DFT results

crystal; symmetry; case; functional; remark; result
monoclinic ZrO2; P21/c, no. 14; substitutional carbon impurity at the oxygen site next to a substitutional titanium impurity at the zirconium site; hybrid DFT (HSE06); some electrons of C_O–Ti_Zr(-3) may be the host's own; Eb (positive = bound) for n-type limit, EF = Ec -0.61 eV
Fe5Si3/SiGe (110) Schottky contact; -; -; r2SCAN with HSE06 band edges; -; "ΦBn 0.622 eV; ΦBp 0.412 eV"
C2/m BiSe2(100) on P4/nmm BaZrN2(001); -; -; r2SCAN+rVV10; -; "shortest nearest-neighbor distance across the interface 2.21 angstrom; interface dipole potential step ΔV 2.54 eV"
Cs2GeB4S9; C2, no. 5; -; r2SCAN+rVV10; -; "E above hull 0.0 meV/atom; E_coh per atom 4.45 eV atom⁻¹; theoretical density 2.81 g/cm^3"